DFT results

Within DFT (r2SCAN), GaAg$_2$La (Amm2) is found to have a DOS at E$_F$ of 0.51 per eV per atom. Within DFT (r2SCAN), CeYCu2Si2 (P-3m1) is found to have a volume-specific absorption cross-section σ$_{abs}$/V of a small sphere in H₂O (400–700 nm) of 21 μm²/μm³ and a volume-specific absorption cross-section σ$_{abs}$/V of a small sphere in H₂O (700–1350 nm) of 4.9 μm²/μm³. P on S's site in GaS (P-6m2) (site 2i at 2/3 1/3 0.15, in the growth that favours it most) was studied in r2SCAN+rVV10 with HSE06 band edges, where its ΔE$_f$(q = 0) with the Fermi energy at the VBM equals 1.50 eV and its ΔE$_f$(q = -1) with the Fermi energy at the VBM equals 2.03 eV. Rh$_6$SrSiAs$_3$ (P-6m2) was studied in DFT (r2SCAN), where its CIE L* equals 77, its redness (a*) equals 2, its CIE b* equals -2 and its chroma C* equals 3. Within r2SCAN+rVV10, a lanthanum monoselenide (100)/TiPtSn(110) stack, coincidence cell 2 is found to have a shortest nearest-neighbor distance across the interface of 2.89 Å and an interface dipole potential step ΔV of -2.25 eV. A neutral missing selenium atom (VSe) in Cd$_3$MgY$_8$Se$_{16}$ (P-4m2) was studied in r2SCAN+rVV10, where its vacancy-induced change in total magnetic moment equals 0.00 μB. Within r2SCAN+rVV10, a trigonal germanium dioxide (10-10)/CuBS$_2$(103) stack is found to have a work of separation (WoS) of 1.09 J m-2, a shortest nearest-neighbor distance across the interface of 1.33 Å and an interface dipole potential step ΔV of 1.23 eV. Interstitial oxygen (O$_\text{i}$) in PdNa$_2$O$_2$ (Immm) (at the chemical potential limit most favorable to the defect) was studied in r2SCAN with HSE06 band edges (remark: further charges may be stable), where its energy of defect formation with the Fermi level at the gap centre equals 0.84 eV.